Q: What does r2SCAN meta-GGA give for trigonal Al4Cd2V8Ti2C5 in No. 164?
A: The volume of the unit cell (21 atoms) is 267.8 Å³.

Task: estimate the rVV10 result for monoclinic Sb2SSeTe in No. 11.
Answer: unit cell volume (Z = 2) 298.7 Å³

Task: estimate the HSE06+D3 result for CuAu-ordered Ga0.5Al0.5As.
Answer: unit cell volume (4 atoms) 88.36 Å³

Q: What does r²SCAN+rVV10 give for RbFeSe2 in Immm?
A: The cell volume (16 atoms) is 463.0 Å³.

Task: estimate the PET-OMat-S (machine-learned potential) result for cubic WHfEuKO6 in No. 216.
Answer: cell volume V 544.4 Å³, number of formula units Z 4 and volume per atom 13.61 Å³

Q: What does BEEF-vdW give for Cd3HgSe4 in R3m?
A: The volume of the conventional unit cell (hexagonal axes) is 741.8 Å³ and the number of formula units Z is 3.

Task: estimate the HSE06 hybrid DFT result for tetragonal CoAg4 in No. 87.
Answer: unit-cell volume 170.1 Å³ and number of formula units Z 2

Q: What does SevenNet-0 (machine-learned potential) give for orthorhombic ordered Hf0.5Ti0.5O2 in No. 26 (remark: doubtful)?
A: The unit-cell volume (12 atoms) is 228.6 Å³.